Task: estimate the PBEsol result for ReAlSn (I4mm).
Answer: heat of formation -0.03 eV per atom

Q: What does r2SCAN give for LaRhGa2 (Cmcm)?
A: The resistivity–mean free path product along the worst axis is 17.7 ×10⁻¹⁶ Ω m².

Q: What does r2SCAN give for Ni$_4$InSb (Cmcm, orthorhombic)?
A: The mass per unit volume is 9.30 g cm⁻³, the decomposition energy (negative if stable) is 27 meV/atom, the E$_{coh}$ is 4.07 eV per atom and the DOS at the Fermi level is 0.55 per eV per atom.

Task: estimate the PBEsol result for ScPt$_2$Ga$_4$ (R$\bar{3}$m, rhombohedral).
Answer: V/N 16.4 Å^3/atom

Task: estimate the r²SCAN+U result for Cu$_3$O$_2$F$_2$ (P2$_1$/c, monoclinic).
Answer: maximum spin moment within an atomic sphere 0.71 μB and energy of the lowest competing magnetic order relative to the lowest altermagnetic order -2.2 meV per magnetic atom

Task: estimate the r2SCAN result for the (001) surface of LaRu2P2 (I4/mmm) (ending in P over 2 Ru and, on the other side, ending in La over P).
Answer: mean surface excess energy per unit area 1.08 J m-2 and mean surface stress (f$_{xx}$ + f$_{yy}$)/2 (tension positive) 0.1 N/m

Q: What does r2SCAN give for CoNiCuGa (F$\bar{4}$3m, cubic)?
A: The unscreened plasma frequency is 5.05 eV, the RMS Fermi velocity is 5.36 ×10⁵ m/s and the ρ$_0$ × λ is 10.6 ×10⁻¹⁶ Ω m².

Q: What does r2SCAN give for LaTiN$_2$ (Pmmn, orthorhombic)?
A: The D(E$_F$) is 0.39 per eV per atom.